First-principles data

Q: What does HSE06 hybrid DFT give for Rb2NaMnBr6 [Fm-3m]?
A: The theoretical single-spin-channel band gap is 4.54 eV.

Task: estimate the HSE06 hybrid DFT result for FrCr5Te8 [C2/m].
Answer: theoretical single-spin-channel band gap 1.47 eV